At the r²SCAN+D3(BJ) level, Nb2O2IBr3 (P1, #1) ([010] axis strained uniaxially by +1%) shows a min. optical phonon freq. at Γ (imag. as negative) of 63.51 cm⁻¹. According to DFT (r2SCAN), MgPd4In3 (I4/mmm, #139) (remark: metallic, and in good metals electrons carry most of the heat) has a bulk-to-shear modulus ratio of 3.39, a speed of sound (longitudinal) of 4.28 km/s, a vt of 1.97 km/s, an average sound velocity of 2.22 km/s, a θD of 257 K and a minimum lattice thermal conductivity κ_min of 0.69 W/(m·K). At the DFT (r2SCAN) level, CsRh(SeO4)2 (P-3, #147) shows a me* (DOS) of 13 m0, a conduction-band effective DOS at room temperature of 1.2e+21 cm^-3, an energy offset of the second conduction band from the first of 0.05 eV, a hole effective mass of 21 m0, a mdh* of 25 m0 and an effective density of states in the valence band at room temperature of 3.1e+21 cm^-3. According to DFT (r2SCAN), ScIr2Zn (P4/mmm, #123) has a formation enthalpy of -0.69 eV/atom. According to DFT (r2SCAN), Sc4Ni2PtZn (R-3m, #166) has a DOS at the Fermi level of 0.59 per eV per atom. According to DFT (r2SCAN), YMn6Co6 (Immm, #71) has a magnetisation μ0M of 0.96 T and a spin polarization at the Fermi level of -25 %. According to DFT (r2SCAN), AgIn(BF4)2 (P-3, #147) has a stiffness coefficient c15 of 2.4 GPa. According to DFT (r2SCAN), TaVSi (P-62m, #189) has a formation enthalpy of -0.62 eV/atom. At the DFT (PBEsol) level, Ba2IrBiO6 (P-1, #2) shows a min. optical phonon freq. at Γ (imag. as negative) of 56.99 cm⁻¹. At the DFT (r2SCAN) level, MgVRh2 (P4/mmm, #123) shows a largest spin magnetic moment in an atom-centered sphere of 1.02 μ_B. According to DFT (PBEsol), PtAl3 (P-3m1) has a basal-plane ρe-ph at room temperature of 9.718 μΩ cm, a 300 K lattice-scattering resistivity along c of 13.47 μΩ cm, an e-ph coupling constant of 0.483 and an electronic mean free path ℓ at room temperature of 10.29 nm. At the DFT (PBEsol) level, MgSn3PbSe5 (Cm) (+1% uniaxial strain along [001]) shows a cell volume per atom of 25.8 Å³/atom. According to DFT (r2SCAN), the PtIn2/GaN (0001) contact has a specific interface energy γi of 1.69 J m⁻². According to DFT (r2SCAN), GeMo2N4 (R3m, #160) has a calculated density of 6.94 g cm⁻³, a formation energy with respect to competing phases of 136 meV per atom and a cohesive energy Ec of 5.19 eV/atom. At the DFT (r2SCAN) level, TlOF (Pnma, #62) shows a closest Tl–O contact distance of 2.11 Å and a closest Tl–F contact distance of 2.41 Å. At the DFT (r2SCAN) level, MgCd2S3 (Cmc21, #36) (at 300 kelvin) shows an intragrain lattice thermal conductivity along a for a grain size of 100 nm of 2.4 W/(m·K), a lattice contribution to the thermal conductivity along b within one grain of size 100 nm of 2.7 W/(m·K) and a c-axis lattice thermal conductivity of a single 100 nm grain of 3.3 W/(m·K). At the r²SCAN+rVV10 and r²SCAN level, Ge4Te3Se (R3m) shows a mean optical dielectric constant of 36.11. According to DFT (r2SCAN), LaYFe10 (Pmmm, #47) has a d ln M/d ln V of 0.66. According to DFT (r2SCAN), Sc6Au5Zn (Cmmm, #65) has an unscreened Drude plasma energy of 3.69 eV, a minimum unscreened plasma energy over polarizations of 3.31 eV, a lowest plasmon frequency of 12.29 eV, a plasmonic figure of merit −ε′/ε″ at 633 nm of 0.32, a solar absorptivity of the opaque material of 43 % and a visible light transmittance of a 10 nm film of 50 %. According to r²SCAN+rVV10, a (110)-oriented surface of Ag2SnTe2S (Cmc21, #36) (SnTeS termination above Ag, from the bulk band edges) has a surface EA of 5.05 eV. According to DFT (r2SCAN), BaY2CrN4 (Cmcm, #63) has a largest spin magnetic moment in an atom-centered sphere of 1.40 μ_B. According to HSE06 with spin–orbit coupling, holes in CaHI (P4/nmm, #129) has a thermopower S with 1e+18 carriers/cm³ at 600 K of 588 μV/K, a thermopower S with 1e+19 carriers/cm³ at 600 K of 391 μV/K, a thermopower S with 1e+20 carriers/cm³ at 600 K of 206 μV/K and a thermopower S with 1e+21 carriers/cm³ at 600 K of 90 μV/K. According to DFT (r2SCAN), Ba3Mg2 (P4/mmm, #123) has a cell volume per atom of 47.2 Å³/atom. According to DD-PBE0, B4As3P (P-43m) has a theoretical VBM–CBM gap of 1.71 eV. According to BLYP, KLi2P (R3m, #160) has a cell volume per atom of 25.0 Å³/atom. According to hybrid DFT (HSE06), BaMg2F6 (P4/mmm, #123) has a theoretical VBM–CBM gap of 9.39 eV. According to AM05, BaLaAgS3 (Cmcm, #63) (remark: doubtful: it includes the strain energy of another functional's geometry) has a formation enthalpy of -1.64 eV/atom. According to r²SCAN+U, BaMgCo2F8 (P-1, #2) has an average Bader volume of Ba of 25.0 Å³, an average Bader volume of Mg of 4.7 Å³, an average Bader volume of Co of 11.2 Å³ and an average Bader volume of F of 14.6 Å³. At the DFT (r2SCAN) level, Ca2Cu4ZnSi3 (P-4m2, #115) shows a product of resistivity and electron mean free path along the least favourable axis of 14.8 ×10⁻¹⁶ Ω m². According to DFT-LDA, Ca2Mg2Se3S (Amm2, #38) has a me* of 0.22 m0. At the PET-OMat-S (machine-learned potential) level, PtB (Cmcm, #63) (using the NiB cell parameters) shows a min. optical phonon freq. at Γ (imag. as negative) of 166.0 cm⁻¹. According to DFT (r2SCAN), Li2AgSn2 (I41/amd) has an unscreened Drude plasma energy of 4.46 eV, a minimum unscreened plasma energy over polarizations of 3.84 eV, a lowest plasmon frequency of 12.09 eV, a solar absorptivity of the opaque material of 47 %, a visible light transmittance of a 10 nm film of 44 % and an energy width ΔE of the hyperbolic window of 0.00 eV.